Calculated properties

CsCl-type AuEr | HSE06+D3 | volume of the unit cell: 42.44 Å³ | number of atoms in the cell: 2 | volume per atom: 21.22 Å³